Calculated properties

HSE06 + SOC run on Ag2Ga2Te3Se (C2) finished: undoped conductivity over relaxation time (600 K) = 4.7e-05 ×10¹⁸ per Ω m s, undoped conductivity over relaxation time (900 K) = 0.0035 ×10¹⁸ per Ω m s
r²SCAN + SOC run on Na2Se2 (#194) (remark: The undoped crystal's own electrons and holes change the coefficient by 10 μV/K or more up to 10¹⁸ per cm³ at 600 K and up to 10¹⁹ at 900 K, and the second set's often at heavier doping and lower temperature too. Those values, of which some even have their sign reversed, hang on the gap, and on giving electrons and holes the same relaxation time. r2SCAN usually makes a gap too narrow. HSE06 gives these bands a gap of 1.27 eV) finished: undoped conductivity over relaxation time (600 K) = 0.0035 ×10¹⁸ per Ω m s, undoped conductivity over relaxation time (900 K) = 0.073 ×10¹⁸ per Ω m s
HSE06 + SOC run on AsBePSn (#24) finished: undoped conductivity over relaxation time (a, 900 K) = 0.0021 ×10¹⁸ per Ω m s, undoped conductivity over relaxation time (b, 900 K) = 0.0021 ×10¹⁸ per Ω m s, undoped conductivity over relaxation time (c, 900 K) = 0.00099 ×10¹⁸ per Ω m s
HSE06 + SOC run on AgHg2AlS4 (I-42m) finished: undoped conductivity over relaxation time (a, 900 K) = 0.00088 ×10¹⁸ per Ω m s, undoped conductivity over relaxation time (c, 900 K) = 0.00081 ×10¹⁸ per Ω m s
HSE06 + SOC run on P7Pb (#14) finished: undoped conductivity over relaxation time (600 K) = 6.2e-05 ×10¹⁸ per Ω m s, undoped conductivity over relaxation time (900 K) = 0.0057 ×10¹⁸ per Ω m s
HSE06 + SOC run on Cd5Te4Se (P3m1) finished: undoped conductivity over relaxation time (a, 600 K) = 0.00043 ×10¹⁸ per Ω m s, undoped conductivity over relaxation time (a, 900 K) = 0.014 ×10¹⁸ per Ω m s
HSE06 + SOC run on MoS2Se4W2 (#156) finished: undoped conductivity over relaxation time (a, 600 K) = 0.0022 ×10¹⁸ per Ω m s, undoped conductivity over relaxation time (a, 900 K) = 0.051 ×10¹⁸ per Ω m s
r²SCAN + SOC run on BiCa2OSbSr2 (#107) (remark: The undoped crystal's own electrons and holes change the coefficient by 10 μV/K or more up to 10¹⁸ per cm³ at 900 K, and the second set's often at heavier doping and lower temperature too. Those values hang on the gap, and on giving electrons and holes the same relaxation time. r2SCAN usually makes a gap too narrow. HSE06 gives these bands a gap of 0.90 eV) finished: undoped conductivity over relaxation time (600 K) = 0.0031 ×10¹⁸ per Ω m s, undoped conductivity over relaxation time (900 K) = 0.057 ×10¹⁸ per Ω m s
r²SCAN + SOC run on BaCaMgSbP (Cmc21) (remark: The undoped crystal's own electrons and holes change the coefficient by 10 μV/K or more up to 10¹⁸ per cm³ at 900 K, and the second set's often at heavier doping and lower temperature too. Those values hang on the gap, and on giving electrons and holes the same relaxation time. r2SCAN usually makes a gap too narrow. HSE06 gives these bands a gap of 1.19 eV) finished: undoped conductivity over relaxation time (a, 600 K) = 0.00087 ×10¹⁸ per Ω m s, undoped conductivity over relaxation time (a, 900 K) = 0.036 ×10¹⁸ per Ω m s, undoped conductivity over relaxation time (b, 600 K) = 0.00013 ×10¹⁸ per Ω m s, undoped conductivity over relaxation time (b, 900 K) = 0.0050 ×10¹⁸ per Ω m s, undoped conductivity over relaxation time (c, 600 K) = 0.00026 ×10¹⁸ per Ω m s, undoped conductivity over relaxation time (c, 900 K) = 0.011 ×10¹⁸ per Ω m s
HSE06 + SOC run on ordered Cd0.75Zn0.25Te (#121) finished: undoped conductivity over relaxation time (a, 900 K) = 0.00057 ×10¹⁸ per Ω m s, undoped conductivity over relaxation time (c, 900 K) = 0.00057 ×10¹⁸ per Ω m s
HSE06 + SOC run on S3Y2 (#62) finished: undoped conductivity over relaxation time (a, 900 K) = 0.00051 ×10¹⁸ per Ω m s, undoped conductivity over relaxation time (b, 900 K) = 0.00070 ×10¹⁸ per Ω m s, undoped conductivity over relaxation time (c, 900 K) = 0.00064 ×10¹⁸ per Ω m s
r²SCAN + SOC run on BiLiSr (#62) (remark: The undoped crystal's own electrons and holes change the coefficient by 10 μV/K or more up to 10¹⁸ per cm³ at 600 K and up to 10¹⁹ at 900 K, and the second set's often at heavier doping and lower temperature too. Those values hang on the gap, and on giving electrons and holes the same relaxation time. r2SCAN usually makes a gap too narrow) finished: undoped conductivity over relaxation time (300 K) = 0.00029 ×10¹⁸ per Ω m s, undoped conductivity over relaxation time (600 K) = 0.060 ×10¹⁸ per Ω m s, undoped conductivity over relaxation time (900 K) = 0.48 ×10¹⁸ per Ω m s